Calculated properties

According to vdW-DF-cx, SnHf<sub>2</sub>S<sub>4</sub>Se<sub>2</sub> (P-3m1) (+3.6% shear, axes [0001] and [1-100]) has an E<sub>strained</sub> − E<sub>unstrained</sub> of 0.754 meV per atom and a τ<sub>shear</sub> of 0.273 GPa.